Cu4MnSi2S7 [C2] / r2SCAN and PBEsol+U / static permittivity 10
IrSe2F [R3m, no. 160], at 600 K / r2SCAN+rVV10 / median free path (heat carriers) 26 nm / median speed (heat carriers) 2.6 km/s / median lifetime (heat carriers) 8.6 ps
vanadium iridium silicide VIr2Si3 [R3m, no. 160] / mBEEF (remark: doubtful: it includes the strain energy of another functional's geometry) / energy of formation -0.6 eV per atom
ScBi3Sb2Te9 [P3m1, no. 156], -0.5% uniaxial strain along [11-20] / HSE06+D3 / lattice constant a 4.295 Å / lattice constant c 31.04 Å / density 6.933 g/cm³ / mean distance to the nearest neighbour 3.013 Å / shortest distance from Te to its first shell of neighbours 2.867 Å / longest distance from Te to its first shell of neighbours 3.283 Å
SrZr0.5Hf0.5O3 [Pnma, no. 62], configurationally random alloy / r2SCAN / volume 14 Å³ per atom
Cs2CO3 [P63/mmc, no. 194] / r2SCAN shifted to the HSE06 gap / onset of direct absorption at 1 per μm 6.38 eV / calculated onset above band gap 1.49 eV / onset of direct absorption at 10 per μm 7.18 eV / direct absorption at 589 nm 0.00 per μm / efficiency of an ideal solar cell 0.5 μm thick by direct absorption 0.0 %
Cd2TeSe [P3m1, no. 156] / r2SCAN+rVV10 and r2SCAN / strongest infrared line 157 cm-1 / strongest infrared line's intensity 182 km/mol / total infrared intensity 555 km/mol / highest polar longitudinal frequency 196 cm-1 [measured: CdSe0.5Te0.5 (alloy, wurtzite, P63mc): zone-centre LO phonon 157 cm⁻¹ (single crystal, 300 K, CdTe-like mode, average of A1 and E1, far-infrared reflectivity)]
Ag2CuF6 [P21/c] / r2SCAN+U / field gradient Vzz (Ag) -16.1 ×10²¹ V/m² / field gradient's asymmetry (Ag) 0.35 / field gradient Vzz (Cu) -21.7 ×10²¹ V/m² / field gradient's asymmetry (Cu) 0.13 / quadrupole coupling size (Cu) 115 MHz / highest NQR line (Cu) 57.8 MHz